Calculated properties

When monoclinic Ge$_{4}$As$_{3}$P$_{5}$ in Cm is calculated with r2SCAN+rVV10, the unit cell volume (24 atoms) is 563.0 Å³.